- tetragonal Pd2Sn2Y (P4/nmm, no. 129): DFT-HSE06 unit cell volume 215.3 Å³, number of atoms in the cell 10
- tetragonal CsF6ScTl2 (I4/m, no. 87): DFT-r2SCAN unit cell volume 403.2 Å³, number of formula units Z 2